Q: What does phonons alone in PBEsol, with the spins held in order, at 300 K give for Au5Mn (Pmmn, #59)?
A: The electronic mean free path ℓ (300 K, phonon scattering only) is 13.5 nm and the phonon-limited electrical resistivity at room temperature is 15.33 μΩ cm.

Task: estimate the HSE06 hybrid DFT result for Ru2BaGeP (I4mm, #107).
Answer: average volume per atom 20.2 Å³/atom